Calculated properties

Formula	Space group	Functional	Result
tetragonal HgPd$_{5}$Se	P4/mmm	DFT-PBEsol	volume of the conventional unit cell (Z = 1) 112.6 Å³
Cd3Zn5O8	Pm	SevenNet-l3i5 (machine-learned potential)	volume of the conventional unit cell (16 atoms) 224.5 Å³